Computed values

crystal & space group & case & method & remark & result \\
\hline
tetragonal CrGeVO6 & P4_2nm, #102 & - & HSE06 & - & theoretical minimum vertical gap between the valence and conduction bands 2.05 eV \\
NbZn on a SiO2 substrate & - & - & r2SCAN & a learned potential made the glass & eWF 3.98 eV; vacuum work function of the separated metal slab 4.09 eV; W_sep (unrelaxed) 0.743 J/m2 \\
orthorhombic Sr3TeS2 & Immm, #71 & Sr interstitial, in the growth that favours it most & r2SCAN+rVV10 with HSE06 band edges & further charges may be stable & E_form at the VBM (q = +2) -1.03 eV; E_form at the VBM (q = +1) 1.45 eV; E_form at the VBM (q = 0) 4.06 eV \\
Na3MgPu2S6 & C2/m & - & r2SCAN & - & spontaneous magnetization 0.39 T \\
trigonal Cd4S2SeTe & P3m1, #156 & -3% uniaxial strain along [0001] & MACE-MPA-0 (machine-learned potential) & - & lowest q = 0 optical phonon frequency ν_opt (minus sign if imaginary) 26.11 1/cm \\
SnTe & Pnma & - & r2SCAN+rVV10 & - & LTC in the direction of easiest heat flow at room temperature from the phonon Boltzmann equation at the r2SCAN level 2.11 W/mK \\
hexagonal TaZr2 & P6/mmm, #191 & - & LDA & - & elastic Debye temperature θD 226.9 K \\
monoclinic Y2Ti3Si4 & P2_1/c, #14 & - & r2SCAN & - & second-order elastic constant C11 214 GPa; second-order elastic constant C12 77.6 GPa; second-order elastic constant C13 57.5 GPa; second-order elastic constant C22 206 GPa; second-order elastic constant C23 56.2 GPa; second-order elastic constant C33 249 GPa \\